At the r2SCAN+rVV10 level, YAuTe in F-43m shows a calculated density of 7.82 g/cm^3 and a crystal binding energy relative to isolated atoms of 4.51 eV atom⁻¹.

According to PBE, antimony(III) oxyfluoride (SbOF) in Pnma has a calculated density of 4.60 g/cm^3, an E_compound − E_competing phases of 15 meV/atom and a crystal binding energy relative to isolated atoms of 4.09 eV atom⁻¹.

According to r²SCAN, La2CoRuO6 in P21/c has a calculated density of 7.16 g/cm^3, an E_compound − E_competing phases of 0 meV/atom and a crystal binding energy relative to isolated atoms of 6.10 eV atom⁻¹.

When Th2N2Se (P-3m1) is measured, the density is 9.43 g/cm³ (Ce2O2S type, X-ray density, X-ray diffraction). At the r²SCAN level, Th2N2Se in P-3m1 shows a calculated density of 9.32 g/cm^3, an E_compound − E_competing phases of -305 meV/atom and a crystal binding energy relative to isolated atoms of 7.00 eV atom⁻¹.